First-principles data

Ag3 Al2 In1 Se6 (space group I-4), hole transport | r2SCAN + SOC (remark: The undoped crystal's own electrons and holes change the coefficient by 10 μV/K or more up to 10¹⁸ per cm³ at 900 K, and the second set's often at heavier doping and lower temperature too. Those values hang on the gap, and on giving electrons and holes the same relaxation time. r2SCAN usually makes a gap too narrow. HSE06 gives these bands a gap of 1.75 eV) | Seebeck coefficient at 600 K (doping 1e+18 per cm³) 679 μV/K | Seebeck coefficient at 600 K (doping 1e+19 per cm³) 482 μV/K | Seebeck coefficient at 600 K (doping 1e+20 per cm³) 291 μV/K | Seebeck coefficient at 600 K (doping 1e+21 per cm³) 128 μV/K